Task: estimate the r2SCAN with spin–orbit coupling result for n-type conduction in YZnAsO (P4/nmm).
Answer: thermopower S with 1e+18 carriers/cm³ at 300 K -609 μV/K, thermopower S with 1e+19 carriers/cm³ at 300 K -412 μV/K, thermopower S with 1e+20 carriers/cm³ at 300 K -225 μV/K and thermopower S with 1e+21 carriers/cm³ at 300 K -82 μV/K

Task: estimate the r2SCAN with spin–orbit coupling result for free holes in MgAl2H8 (magnesium tetrahydroaluminate) (P-3m1).
Answer: thermopower S with 1e+18 carriers/cm³ at 300 K 697 μV/K, thermopower S with 1e+19 carriers/cm³ at 300 K 499 μV/K, thermopower S with 1e+20 carriers/cm³ at 300 K 303 μV/K and thermopower S with 1e+21 carriers/cm³ at 300 K 132 μV/K

Task: estimate the r2SCAN with spin–orbit coupling result for n-type conduction in Sn3As2Te2S4 (R-3m) (remark: The undoped crystal's own electrons and holes change the coefficient by 10 μV/K or more up to 10¹⁸ per cm³ at 300 K, up to 10¹⁹ at 600 K and up to 10²⁰ at 900 K, and the second set's often at heavier doping and lower temperature too. Those values, of which some even have their sign reversed, hang on the gap, and on giving electrons and holes the same relaxation time. r2SCAN usually makes a gap too narrow. HSE06 gives these bands a gap of 0.18 eV).
Answer: thermopower S with 1e+19 carriers/cm³ at 300 K -151 μV/K, thermopower S with 1e+20 carriers/cm³ at 300 K -66 μV/K and thermopower S with 1e+21 carriers/cm³ at 300 K -42 μV/K

Task: estimate the HSE06 with spin–orbit coupling result for holes in CaAl4O7 (C2/c) (remark: The holes are so heavy that they may hop rather than move in bands, which the calculation assumes).
Answer: thermopower S with 1e+18 carriers/cm³ at 300 K 738 μV/K, thermopower S with 1e+19 carriers/cm³ at 300 K 540 μV/K, thermopower S with 1e+20 carriers/cm³ at 300 K 345 μV/K and thermopower S with 1e+21 carriers/cm³ at 300 K 163 μV/K

Q: What does r2SCAN with spin–orbit coupling give for free holes in Ge2TeSe (Pm) (remark: The undoped crystal's own electrons and holes change the coefficient by 10 μV/K or more up to 10¹⁸ per cm³ at 300 K, up to 10¹⁹ at 600 K and up to 10²⁰ at 900 K, and the second set's often at heavier doping and lower temperature too. Those values hang on the gap, and on giving electrons and holes the same relaxation time. r2SCAN usually makes a gap too narrow. HSE06 gives these bands a gap of 0.11 eV)?
A: The thermopower S with 1e+18 carriers/cm³ at 300 K is 85 μV/K, the thermopower S with 1e+19 carriers/cm³ at 300 K is 134 μV/K, the thermopower S with 1e+20 carriers/cm³ at 300 K is 100 μV/K and the thermopower S with 1e+21 carriers/cm³ at 300 K is 36 μV/K.

Q: What does HSE06 with spin–orbit coupling give for electrons in Ba2P7Br (P21/m)?
A: The thermopower S with 1e+18 carriers/cm³ at 300 K is -514 μV/K, the thermopower S with 1e+19 carriers/cm³ at 300 K is -318 μV/K, the thermopower S with 1e+20 carriers/cm³ at 300 K is -145 μV/K and the thermopower S with 1e+21 carriers/cm³ at 300 K is -53 μV/K.

Task: estimate the HSE06 with spin–orbit coupling result for n-type conduction in Ag2GeS3 (Cmc21).
Answer: thermopower S with 1e+18 carriers/cm³ at 300 K -294 μV/K, thermopower S with 1e+19 carriers/cm³ at 300 K -122 μV/K and thermopower S with 1e+20 carriers/cm³ at 300 K -33 μV/K

Task: estimate the r2SCAN with spin–orbit coupling result for n-type conduction in C8H10K4O13 (C2) (remark: The electrons are so heavy that they may hop rather than move in bands, which the calculation assumes).
Answer: thermopower S with 1e+18 carriers/cm³ at 300 K -703 μV/K, thermopower S with 1e+19 carriers/cm³ at 300 K -505 μV/K, thermopower S with 1e+20 carriers/cm³ at 300 K -307 μV/K and thermopower S with 1e+21 carriers/cm³ at 300 K -113 μV/K

Q: What does r2SCAN with spin–orbit coupling give for free holes in SrBiS2F (P4/nmm) (remark: The undoped crystal's own electrons and holes change the coefficient by 10 μV/K or more up to 10¹⁸ per cm³ at 600 K and up to 10¹⁹ at 900 K, and the second set's often at heavier doping and lower temperature too. Those values, of which some even have their sign reversed, hang on the gap, and on giving electrons and holes the same relaxation time. r2SCAN usually makes a gap too narrow. HSE06 gives these bands a gap of 0.70 eV)?
A: The thermopower S with 1e+18 carriers/cm³ at 300 K is 509 μV/K, the thermopower S with 1e+19 carriers/cm³ at 300 K is 311 μV/K, the thermopower S with 1e+20 carriers/cm³ at 300 K is 113 μV/K and the thermopower S with 1e+21 carriers/cm³ at 300 K is 22 μV/K.

Q: What does HSE06 with spin–orbit coupling give for n-type conduction in TiRhAs (Pnma)?
A: The thermopower S with 1e+18 carriers/cm³ at 300 K is 22 μV/K, the thermopower S with 1e+19 carriers/cm³ at 300 K is 17 μV/K, the thermopower S with 1e+20 carriers/cm³ at 300 K is -30 μV/K and the thermopower S with 1e+21 carriers/cm³ at 300 K is -20 μV/K.

Task: estimate the HSE06 with spin–orbit coupling result for free holes in NaCu2NbS4 (Ama2).
Answer: thermopower S with 1e+18 carriers/cm³ at 300 K 658 μV/K, thermopower S with 1e+19 carriers/cm³ at 300 K 460 μV/K, thermopower S with 1e+20 carriers/cm³ at 300 K 271 μV/K and thermopower S with 1e+21 carriers/cm³ at 300 K 117 μV/K

Q: What does r2SCAN with spin–orbit coupling give for electrons in GaTeCl (Pnnm)?
A: The thermopower S with 1e+18 carriers/cm³ at 300 K is -563 μV/K, the thermopower S with 1e+19 carriers/cm³ at 300 K is -366 μV/K, the thermopower S with 1e+20 carriers/cm³ at 300 K is -181 μV/K and the thermopower S with 1e+21 carriers/cm³ at 300 K is -54 μV/K.

Q: What does HSE06 with spin–orbit coupling give for n-type conduction in BeCdSn2As4 (I-4)?
A: The thermopower S with 1e+18 carriers/cm³ at 300 K is -186 μV/K, the thermopower S with 1e+19 carriers/cm³ at 300 K is -104 μV/K and the thermopower S with 1e+20 carriers/cm³ at 300 K is -56 μV/K.

Q: What does r2SCAN with spin–orbit coupling give for electrons in Sr4SbPO (I4mm)?
A: The thermopower S with 1e+18 carriers/cm³ at 300 K is -356 μV/K, the thermopower S with 1e+19 carriers/cm³ at 300 K is -171 μV/K and the thermopower S with 1e+20 carriers/cm³ at 300 K is -52 μV/K.

Task: estimate the HSE06 with spin–orbit coupling result for n-type conduction in HgZn3S4 (P-43m).
Answer: thermopower S with 1e+18 carriers/cm³ at 300 K -274 μV/K, thermopower S with 1e+19 carriers/cm³ at 300 K -107 μV/K and thermopower S with 1e+20 carriers/cm³ at 300 K -28 μV/K

Task: estimate the HSE06 with spin–orbit coupling result for electrons in SrCu2SiSe4 (I222).
Answer: thermopower S with 1e+18 carriers/cm³ at 300 K -368 μV/K, thermopower S with 1e+19 carriers/cm³ at 300 K -181 μV/K and thermopower S with 1e+20 carriers/cm³ at 300 K -53 μV/K

Task: estimate the r2SCAN with spin–orbit coupling result for holes in delta′-SrSiO3 (P21/c) (remark: The holes are so heavy that they may hop rather than move in bands, which the calculation assumes).
Answer: thermopower S with 1e+18 carriers/cm³ at 300 K 754 μV/K, thermopower S with 1e+19 carriers/cm³ at 300 K 555 μV/K, thermopower S with 1e+20 carriers/cm³ at 300 K 357 μV/K and thermopower S with 1e+21 carriers/cm³ at 300 K 155 μV/K

Task: estimate the r2SCAN with spin–orbit coupling result for n-type conduction in Pb2WO5 (C2/m).
Answer: thermopower S with 1e+18 carriers/cm³ at 300 K -537 μV/K, thermopower S with 1e+19 carriers/cm³ at 300 K -340 μV/K, thermopower S with 1e+20 carriers/cm³ at 300 K -152 μV/K and thermopower S with 1e+21 carriers/cm³ at 300 K -30 μV/K

Q: What does r2SCAN with spin–orbit coupling give for n-type conduction in AgBSe2 (C2/c)?
A: The thermopower S with 1e+18 carriers/cm³ at 300 K is -558 μV/K, the thermopower S with 1e+19 carriers/cm³ at 300 K is -361 μV/K, the thermopower S with 1e+20 carriers/cm³ at 300 K is -176 μV/K and the thermopower S with 1e+21 carriers/cm³ at 300 K is -60 μV/K.

Task: estimate the r2SCAN with spin–orbit coupling result for free holes in YBiSn2O7 (Imma).
Answer: thermopower S with 1e+18 carriers/cm³ at 300 K 540 μV/K, thermopower S with 1e+19 carriers/cm³ at 300 K 344 μV/K, thermopower S with 1e+20 carriers/cm³ at 300 K 162 μV/K and thermopower S with 1e+21 carriers/cm³ at 300 K 54 μV/K

Q: What does r2SCAN with spin–orbit coupling give for free holes in GaAlTe3 (Cc) (remark: The undoped crystal's own electrons and holes change the coefficient by 10 μV/K or more up to 10¹⁸ per cm³ at 900 K, and the second set's often at heavier doping and lower temperature too. Those values hang on the gap, and on giving electrons and holes the same relaxation time. r2SCAN usually makes a gap too narrow. HSE06 gives these bands a gap of 1.23 eV)?
A: The thermopower S with 1e+18 carriers/cm³ at 300 K is 426 μV/K, the thermopower S with 1e+19 carriers/cm³ at 300 K is 238 μV/K, the thermopower S with 1e+20 carriers/cm³ at 300 K is 101 μV/K and the thermopower S with 1e+21 carriers/cm³ at 300 K is 42 μV/K.

Task: estimate the r2SCAN with spin–orbit coupling result for electrons in NbRhGe (F-43m) (remark: The undoped crystal's own electrons and holes change the coefficient by 10 μV/K or more up to 10¹⁸ per cm³ at 900 K, and the second set's often at heavier doping and lower temperature too. Those values hang on the gap, and on giving electrons and holes the same relaxation time. HSE06 gives these bands a gap of 1.33 eV).
Answer: thermopower S with 1e+18 carriers/cm³ at 300 K -426 μV/K, thermopower S with 1e+19 carriers/cm³ at 300 K -234 μV/K, thermopower S with 1e+20 carriers/cm³ at 300 K -83 μV/K and thermopower S with 1e+21 carriers/cm³ at 300 K -25 μV/K

Q: What does r2SCAN with spin–orbit coupling give for n-type conduction in LaTaO4 (lanthanum tantalate) (I41/a)?
A: The thermopower S with 1e+18 carriers/cm³ at 300 K is -748 μV/K, the thermopower S with 1e+19 carriers/cm³ at 300 K is -550 μV/K, the thermopower S with 1e+20 carriers/cm³ at 300 K is -352 μV/K and the thermopower S with 1e+21 carriers/cm³ at 300 K is -156 μV/K.

Q: What does HSE06 with spin–orbit coupling give for holes in SnBrCl (Pnma)?
A: The thermopower S with 1e+18 carriers/cm³ at 300 K is 664 μV/K, the thermopower S with 1e+19 carriers/cm³ at 300 K is 466 μV/K, the thermopower S with 1e+20 carriers/cm³ at 300 K is 272 μV/K and the thermopower S with 1e+21 carriers/cm³ at 300 K is 103 μV/K.